According to rev-vdW-DF2, LiGaO2 (P4mm) has a cell volume of 54.31 Å³ and a number of atoms in the cell of 4. According to r2SCAN meta-GGA, Ga2SeS (P63mc) has a cell volume of 192.8 Å³, a number of formula units Z of 2 and a volume per atom of 24.10 Å³. At the SevenNet-0+D3(BJ) (machine-learned potential) level, La3YO6 (P3m1) shows a cell volume of 155.7 Å³ and a number of formula units Z of 1. According to r2SCAN+rVV10, Hg4TeSeS2 (I-42m) has a cell volume of 457.6 Å³ and a number of formula units Z of 2. At the r2SCAN+rVV10 level, Bi3O4Br (P4/mmm) shows a cell volume of 142.7 Å³ and a number of atoms in the cell of 8. According to DFT (PBE), Er2Fe2GeSe8 (Cmc21) has a cell volume of 1236 Å³ and a number of atoms in the cell of 52. At the r2SCAN+U level, RbCoF4 (Aem2) shows a cell volume of 370.6 Å³ and a number of atoms in the cell of 24. According to r2SCAN meta-GGA, Cu2PtIn (P4/mmm) has a cell volume (4 atoms) of 58.52 Å³. At the SevenNet-l3i5 (machine-learned potential) level, Ag2InAlO4 (P1) shows a cell volume of 319.9 Å³ and a number of atoms in the cell of 24. At the r2SCAN meta-GGA level, LaGdAu2Ge2 (P3m1) shows a cell volume (Z = 1) of 136.0 Å³. According to DFT (PBEsol), IrPt12Ga3 (P4/mmm) has a cell volume of 236.7 Å³ and a number of atoms in the cell of 16. At the r2SCAN meta-GGA level, PaCoC2 (Amm2) shows a cell volume of 97.12 Å³ and a number of formula units Z of 2.